DFT results

With r²SCAN, we obtain for Ti4ZnBi (Cmmm) a principal component of the electric field gradient at the zinc site of -6.39 ×10²¹ V/m², a Zn quadrupolar asymmetry parameter ηQ of 0.27, a modulus of the zinc nuclear quadrupole coupling e²Qq/h of 18.8 MHz, a highest zero-field quadrupole resonance frequency of the Zn nuclei of 5.57 MHz, a principal component of the electric field gradient at the bismuth site of -4.87 ×10²¹ V/m² and a Bi quadrupolar asymmetry parameter ηQ of 0.87.
Calculations on Sc4AgNi2Mg (R-3m) with r²SCAN yield a K0 of 87 GPa.